1. HfVWC2 [R3m]: DFT (PBEsol) lowest optical phonon at the zone centre (negative if imaginary) 102.7 cm⁻¹, resistivity from phonons at 300 K (in the basal plane) 20.50 μΩ cm, resistivity from phonons at 300 K (along c) 19.73 μΩ cm, electron-phonon coupling constant λ 0.340, electrons' mean free path at 300 K 8.139 nm